Calculated properties

At the r2SCAN level, NbCuGe2 (P4/nmm, #129) shows a reflectance (450 nm) of 55 %, a reflectance (550 nm) of 55 %, a reflectance (633 nm) of 56 % and a reflectance (650 nm) of 56 %.